DFT (r2SCAN) run on Y3Rh2Cu (P-3m1) finished: mean interband ε2 from 800 to 2500 nm = 30
DFT (r2SCAN) run on Ca2AgGe3 (Fmmm) finished: mean interband ε2 from 800 to 2500 nm = 15